Calculated properties

| Formula | Symmetry | Functional | Remark | Magnetic moment [μB per formula unit] |
|---|---|---|---|---|
| FeMn4Ni5 | C2/m, #12 | LDA | another spin order may be lower | 20.17 |
| L10 FePd | P4/mmm, #123 | GGA-PBEsol | - | 3.25 |
| FeMgO2 | I41/amd, #141 | r²SCAN | other calculations of this phase find no net moment | 4.0 |
| LiMo4Nd2O16Rb | C2/c, #15 | r²SCAN | 4f moments left out | 0.00 |
| BiGd | P4/mmm, #123 | r²SCAN | - | 7.61 |
| beta-GaNaO2 | - | r²SCAN | - | 0.00 |
| HgSc16Se32Sr7 | Cm, #8 | HSEsol | - | 0.00 |
| BaPo2Ra | Fd-3m, #227 | r²SCAN | - | 0.00 |
| BPd6 | C2/c, #15 | r2SCAN+rVV10 | - | 0.00 |
| Ni3Fe | I4/mmm | HSE | - | 5.65 |
| Co2NiRu2 | P2/m, #10 | HSEsol | doubtful: the cell isn't fully relaxed; another spin order may be lower | 6.44 |
| BaMnO3 | P63mc | vdW-DF2 | in its own antiferromagnetic order | 0.00 |